{"formula": "C7H10O5", "sg": "P1", "xc": "MACE-MPA-0+D3(BJ) (machine-learned potential)", "unit cell volume [Å³]": 205.9, "number of atoms in the cell": 22}
{"formula": "Li2CuVO4", "sg": "I-42m", "xc": "r2SCAN+U", "unit cell volume [Å³]": 171.7, "number of atoms in the cell": 16}